{"formula": "ZnGeO2", "sg": "P4mm", "xc": "rev-vdW-DF2", "unit-cell volume [Å³]": 60.17, "number of atoms in the cell": 4}
{"formula": "Ca2CoRhH6", "sg": "Fm-3m", "xc": "r2SCAN", "unit-cell volume (40 atoms) [Å³]": 365.6, "volume per atom [Å³]": 9.140}